{"formula": "ScPO4", "sg": "I-4", "xc": "r2SCAN meta-GGA", "unit cell volume (12 atoms) [Å³]": 260.0, "volume per atom [Å³]": 21.67}
{"formula": "N2NbV", "sg": "P-6m2", "xc": "revPBE", "unit cell volume [Å³]": 39.63, "number of atoms in the cell": 4}
{"formula": "CuMn3Pt4", "sg": "P4/mmm", "xc": "r2SCAN meta-GGA", "remark": "not the ground state; doubtful: it relaxed to a cell whose proportions differ from the given one's by over 8%", "volume of the conventional unit cell (Z = 1) [Å³]": 116.7, "volume per atom [Å³]": 14.59}
{"formula": "AsBaGeRh2", "sg": "I4mm", "xc": "r2SCAN meta-GGA", "volume of the unit cell (10 atoms) [Å³]": 216.3}
{"formula": "zinc-blende InN", "xc": "r²SCAN+rVV10", "conventional cell volume [Å³]": 124.4, "number of formula units Z": 4, "volume per atom [Å³]": 15.54}
{"formula": "As2CuPdSr", "sg": "I-4m2", "xc": "r2SCAN meta-GGA", "conventional cell volume [Å³]": 193.3, "number of formula units Z": 2, "volume per atom [Å³]": 19.33}
{"formula": "HfLa2NiO6", "sg": "R-3", "xc": "DFT (PBEsol)", "remark": "not the ground state", "unit cell volume (hexagonal axes) [Å³]": 379.4, "number of atoms in the cell": 30}
{"formula": "Cs2O6TeTh", "sg": "Fm-3m", "xc": "r2SCAN meta-GGA", "unit cell volume [Å³]": 642.8, "number of formula units Z": 4, "volume per atom [Å³]": 16.07}
{"formula": "BCuMgRh2", "sg": "P4/mmm", "xc": "r2SCAN meta-GGA", "unit-cell volume [Å³]": 65.00, "number of atoms in the cell": 5}
{"formula": "As2Se3Y4", "sg": "C2/m", "xc": "r²SCAN+rVV10", "cell volume [Å³]": 2885, "number of formula units Z": 12}
{"formula": "AlGa3Ni3", "sg": "R3m", "xc": "r2SCAN meta-GGA", "cell volume V (hexagonal axes) [Å³]": 273.4, "number of formula units Z": 3, "volume per atom [Å³]": 13.02}
{"formula": "IrLa2MnN4", "sg": "C2/c", "xc": "r2SCAN meta-GGA", "unit cell volume [Å³]": 461.4, "number of atoms in the cell": 32}
{"formula": "O4PbSn", "sg": "I-4", "xc": "r2SCAN meta-GGA", "unit-cell volume [Å³]": 253.9, "number of formula units Z": 2, "volume per atom [Å³]": 21.16}
{"formula": "BeCa2O3", "sg": "Cmcm", "xc": "r2SCAN meta-GGA", "cell volume V (Z = 4) [Å³]": 286.6}
{"formula": "AlAu8Sc2", "sg": "Immm", "xc": "r2SCAN meta-GGA", "unit cell volume [Å³]": 396.0, "number of atoms in the cell": 22}
{"formula": "MoO6Zn3", "sg": "C2", "xc": "r2SCAN meta-GGA", "cell volume V (20 atoms) [Å³]": 230.8}